First-principles data

MgSc2Hf in Cmmm by DFT (PBEsol) (remark: doubtful: it relaxed to a cell whose proportions differ from the given one's by over 8%) => unit cell volume (8 atoms) 180.8 Å³
MgCd₃O₄ in Pm-3m by CHGNet 0.3.0 (machine-learned potential) => unit cell volume (8 atoms) 103.0 Å³
BaPtGaO in P4/nmm by r2SCAN meta-GGA => unit cell volume 154.2 Å³, number of formula units Z 2
neodymium hexaboride (NdB₆) in Pm-3m by r2SCAN meta-GGA => unit cell volume (7 atoms) 70.42 Å³, volume per atom 10.06 Å³
Mg₄PtPdGe₂ in P-6m2 by PET-OMat-S (machine-learned potential) => unit cell volume 144.9 Å³, number of formula units Z 1
orthorhombic barium iodide by AM05 => unit cell volume 505.4 Å³, number of formula units Z 4
ZrAgCd₂ in P4/mmm by DFT (PBEsol) => unit cell volume (Z = 1) 79.14 Å³
monoclinic gallium(III) sulfide by OFR2 => unit cell volume 428.4 Å³, number of formula units Z 4, volume per atom 21.42 Å³
chalcopyrite cadmium silicon arsenide by r2SCAN meta-GGA => unit cell volume (16 atoms) 383.5 Å³
GaV₄S₈ in F-43m by HSE06 hybrid DFT => unit cell volume (Z = 4) 955.2 Å³, volume per atom 18.37 Å³
tetragonal BTO in P4mm by MACE-MPA-0 (machine-learned potential) => unit cell volume (5 atoms) 67.18 Å³
Ni₂SnSb in P-6m2 by r2SCAN meta-GGA => unit cell volume 67.96 Å³, number of formula units Z 1
PbCaTi₂O₆ in P4/mmm by r2SCAN meta-GGA => unit cell volume (Z = 1) 118.6 Å³
TiNbCu₄ in Immm by GAM => unit cell volume 168.1 Å³, number of formula units Z 2
YVN₂ in P6₃/mmc by MACE-MPA-0 (machine-learned potential) => unit cell volume (Z = 2) 89.83 Å³
H₂Zn₂SiO₅ in Imm2 by DFT (PBEsol) => unit cell volume 459.4 Å³, number of atoms in the cell 40, volume per atom 11.49 Å³